{"compound": "Nb₃Sn(110)/InF₃(101̄4) interface", "method": "r2SCAN+rVV10", "shortest interfacial contact distance [Å]": 1.99, "dipole-induced potential shift at the interface [eV]": -2.95}